DFT results

Crystal, Space group, Functional, Result
SrGa, Pnma, r²SCAN, "colour parameter L* 75; CIELAB a* (+ red, − green) -3; CIE 1976 b* coordinate 7; chroma (C*_ab) 8"
F₈In₂Ta, #2, r2SCAN+rVV10, D(E_F) 0.15 per eV per atom
C₁₀H₄N₄S₄, #14, r2SCAN+rVV10, electron density-of-states effective mass 4.9 m0; effective density of states for electrons at T = 300 K 2.7e+20 cm⁻³; energy separation to the next conduction band 0.00 eV; effective hole mass 1.2 m0; hole density-of-states effective mass 2.5 m0; effective valence band density of states (300 K) 9.8e+19 cm⁻³
Ta₅Zr, #65, r²SCAN, n(Zr 4d) per atom summed over filled states 3.2; E_F-referenced center of mass of the occupied Zr 4d partial DOS -1.60 eV; n(Ta 5d) per atom summed over filled states 4.0; E_F-referenced center of mass of the occupied Ta 5d partial DOS -1.64 eV